Pb$_{4}$S$_{5}$Sn in R$\bar{3}$m; PET-OMat-S (machine-learned potential); volume of the unit cell (hexagonal axes, 30 atoms): 798.6 Å³
tetragonal Heusler FeRh$_{2}$Sn; PBEsol; volume of the unit cell: 116.8 Å³; number of atoms in the cell: 8; volume per atom: 14.60 Å³
Al$_{4}$As$_{5}$Ga$_{2}$P in P3m1; PET-OMat-S (machine-learned potential); volume of the unit cell: 277.7 Å³; number of atoms in the cell: 12; volume per atom: 23.14 Å³
Cd$_{2}$PbRb$_{4}$Sn in Amm2; r2SCAN; volume of the unit cell: 676.0 Å³; number of formula units Z: 2
Al$_{3}$B$_{5}$P$_{8}$ in P3m1; r2SCAN+D3(BJ); volume of the unit cell (Z = 1): 233.3 Å³
Co$_{4}$Fe$_{3}$ in I4/mmm; r2SCAN; volume of the unit cell: 158.5 Å³; number of atoms in the cell: 14
alpha-Ge$_{3}$N$_{4}$; PBEsol; volume of the unit cell (Z = 4): 349.1 Å³
LaNiSi in I41md; LDA; volume of the unit cell (12 atoms): 230.6 Å³; volume per atom: 19.22 Å³